Computed values

rhombohedral RbK2Au3As2 in R-3m | HSE06 | calculated band gap E_g 1.4 eV
Bi2O2Te in I4/mmm, -0.5% uniaxial strain along [110] | MN12-SX | calculated band gap E_g 0.6 eV
cubic Rb2AgGdF6 in Fm-3m | HSE06 | calculated band gap E_g 4.5 eV
NaCeO2 in I41/amd | HSE06 | calculated band gap E_g 2.6 eV
orthorhombic Sc5As2S in Pnma | r²SCAN | calculated band gap E_g 0.0 eV
orthorhombic In5P2As2Sb in Imm2 | LDA | calculated band gap E_g 0.0 eV
monoclinic NaVF4 in P2_1/c | HSE06 | calculated band gap E_g 3.4 eV
tetragonal Mn2Hg5(1 0 0) surface in P4/mbm, 4.9 Å thick film | HSEsol | calculated band gap E_g 0.0 eV
monoclinic Cs4RbReO6 in C2/m | HSE06 | calculated band gap E_g 3.6 eV
K2BrClF8 in Immm | HSE06 | calculated band gap E_g 4.9 eV
orthorhombic NaTaSb2O8 in Cmmm | r²SCAN | calculated band gap E_g 2.4 eV
orthorhombic La2SbS5 in Pbam | HSE06 | calculated band gap E_g 0.0 eV